Crystal	Space group	Case	Functional	Remark	Result
TaRuNiCu	Pmmm	-	HISS	-	θ_D from elastic constants 414.8 K
strontium hydroxide (Sr(OH)₂)	Pnma	Li_Sr center	r²SCAN with HSE06 band edges	further charges may be stable	no. of unpaired electrons for defect charge 0 1; no. of unpaired electrons for defect charge -1 0.00
HgZn₃S₄	Pmn2₁	calculated at 300 K	DFT (r2SCAN)	-	50% quantile of the κ_L-weighted phonon frequency distribution for a 100 nm grain size 74 cm^-1; 90% quantile of the κ_L-weighted phonon frequency distribution for a 100 nm grain size 136 cm^-1
amorphous Ti65Zr35 oxide	-	-	r²SCAN+rVV10	a learned potential made the glass	density 4.525 g/cc; elastic modulus 129.151 GPa; mean coordination of the cations 6.012; average bond length d_avg 2.023 angstrom; formation energy relative to the pure elements -3.421 eV per atom
L12 Pt₃Ag	-	-1% uniaxial deformation along [110]	PET-OMat-S (machine-learned potential)	-	lowest zone-centre optic mode frequency (negative when imaginary) 109.3 cm^-1
Sr₂CuO₂Br	R-3m	-	DFT (r2SCAN)	-	3d orbital population per Cu atom (occupied states) 9.5; occupied Cu 3d band center relative to the valence band maximum -1.21 eV; 2p orbital population per O atom (occupied states) 5.3; occupied O 2p band center relative to the valence band maximum -2.61 eV; 4p orbital population per Br atom (occupied states) 5.7; occupied Br 4p band center relative to the valence band maximum -3.42 eV
MgNiCoF6	P-31c	-	r²SCAN+U	-	K/G 2.23; v_l 6.42 km/s; transverse speed of sound 3.40 km/s; average sound velocity 3.80 km/s; Debye characteristic temperature 509 K; theoretical minimum κ_L 1.5 W/m·K
RbSb₂Se₄	P-1	CB electrons	HSE06 + spin-orbit coupling	-	Seebeck coefficient at 900 K and a carrier concentration of 1e+18 cm⁻³ -682 μV/K; Seebeck coefficient at 900 K and a carrier concentration of 1e+19 cm⁻³ -485 μV/K; Seebeck coefficient at 900 K and a carrier concentration of 1e+20 cm⁻³ -291 μV/K; Seebeck coefficient at 900 K and a carrier concentration of 1e+21 cm⁻³ -125 μV/K
FrCsAt₂	P4/mmm	(001) biaxial strain, ε = -0.8%	DFT (r2SCAN)	without LO-TO splitting	highest optical phonon frequency at Γ 54 cm^-1
AgInTeS	Cc	In_Ag center	r²SCAN+rVV10 with HSE06 band edges	further charges may be stable	(2+/0) defect level above the top of the valence band 0.93 eV; (2+/0) defect level below the bottom of the conduction band 0.22 eV
TiNH	F-43m	lattice parameters set to ZrNH values	DFT (PBEsol)	-	computed VBM–CBM gap 0.4 eV
film of cubic FeCo(110) on cubic CsH(110)	-	-	r²SCAN+rVV10	-	minimum atom–atom distance between film and substrate 1.69 angstrom; dipole-induced potential shift at the interface 4.52 eV
BaHgSe₂	Pmc2₁	Se_Hg center, 2b site (0.5, 0.35, 0.84)	r²SCAN+rVV10 with HSE06 band edges	further charges may be stable	no. of unpaired electrons for defect charge +2 0.00; no. of unpaired electrons for defect charge +1 1; no. of unpaired electrons for defect charge 0 0.00; no. of unpaired electrons for defect charge -2 0.00
SrTiTeO₆	P-31c	-	DFT (r2SCAN)	-	bulk modulus 103 GPa
Zn₂P₂S₇	C2	-	DFT (r2SCAN)	signs depend on the cell's orientation	frequency-doubling coefficient d16 -19.7 pm/V; frequency-doubling coefficient d23 15.8 pm/V; frequency-doubling coefficient d14 6.24 pm/V; frequency-doubling coefficient d22 -2.13 pm/V
a-SnO₂-Al₂O₃-Ga₂O₃ (molar ratio 56.1:22.3:21.6)	-	-	r²SCAN+rVV10	a learned potential made the glass	density 5.35 g/cc
antifluorite potassium telluride(110) surface	-	terminated by half a plane of K₂Te, with K₂Te beneath, from the bulk band edges	hybrid DFT (HSE06)	-	surface ionisation energy 4.6 eV
rhombohedral C60 polymer (C)	R-3m	Ge on C's site	the study of a defect (r²SCAN+rVV10, along one configuration coordinate)	-	FWHM of the defect emission band at room temperature 0.28 eV; defect Huang-Rhys factor S 2.6
BaPdGe₂	Pmmn	-	r²SCAN, for the best-conducting or the mean polarisation	above a zero of ε1 at 1.62 eV that is too damped to count	lowest plasmon energy (best-conducting or mean polarization) 12.31 eV
In₆AlAs₆P	R3m	-	DFT (PBEsol)	-	formation enthalpy -0.2 eV per atom
BaWTeO₅F₂	P2₁/c	Hᵢ center	r²SCAN with HSE06 band edges	-	0–0 transition energy for hole capture starting from charge state 0 3.57 eV; relaxation energy for hole capture in charge state 0 1.14 eV; avg. phonon energy (h⁺ capture at q = 0) 78 meV; classical activation barrier to radiationless hole capture at a centre of charge 0 1.30 eV; PL band maximum ħω_max for radiative capture of a VBM hole in charge state 0 2.43 eV; photoluminescence linewidth at room temperature for recombination of a valence-band hole with the defect in charge state 0 0.74 eV
AgTaCl₆	R-3	-	hybrid DFT (HSE06)	-	computed E_g^dir 3.07 eV; computed band gap in the presence of spin-orbit coupling 3.02 eV; computed spin-orbit-corrected direct band-gap energy 3.02 eV
AgInBi	Immm	-	r²SCAN+rVV10	-	closest Ag–Ag contact distance 2.88 angstrom; closest In–In contact distance 2.89 angstrom; d_NN(Ag–Bi) 2.95 angstrom
CaNiBr₆	R-3	-	PBEsol+U	-	volume 26 Å3/atom
Zn₅Se₄S	Imm2	-	r²SCAN+rVV10	-	density 5.15 g/cc; energy relative to the most stable decomposition products 5 meV/atom; cohesive energy (E_coh) 3.08 eV per atom
Rb₄SnCl₆	R-3c	-	a search for hops corrected in HSE06 (with a learned potential, which alone relaxed some or all structures)	-	activation energy for chlorine migration by the vacancy mechanism along the most favourable path, calculated with HSE06 0.179 eV
Cu₃In₂(PO₄)₄	P2₁/c	-	r²SCAN+U	-	largest on-site spin moment (sphere-integrated) 0.75 Bohr magnetons; mean spin-splitting energy over the uppermost 1 eV of the occupied bands 0.015 eV; average spin splitting within 1 eV above the conduction band minimum 0.001 eV; energy of the lowest competing magnetic order relative to the lowest altermagnetic order 0.2 meV per magnetic atom
CaHPO₄·2H₂O	Cc	-	r²SCAN and r²SCAN+rVV10	-	largest linear electro-optic coefficient 1.59 pm/V; max. electro-optic FOM (n³r) 6.14 pm/V; largest n³r divided by the dielectric constant along the field 1.00 pm/V
C2H6Cl5TaTe	Cmc21	-	r²SCAN+D3(BJ)	without LO-TO splitting	highest optical phonon frequency at Γ 3186 cm^-1
LiAgMnCl4	Imma	-	r²SCAN+U shifted to the HSE06 gap	-	n_∞ 1.79; ε_inf 3.22; refractive index at 589 nm 1.82; birefringence Δn at long wavelengths 0.025; birefringence at 589 nm 0.026; Abbe value 37
Bi₂NiInO₆	Pc	-	r²SCAN+U	-	distance to the convex hull 81 meV/atom; density 8.92 g/cc; energy of formation including the spin-orbit interaction -1.266 eV per atom
Ca₂Cu(PO₄)₂	P-1	-	DFT (r2SCAN)	-	bulk modulus 69 GPa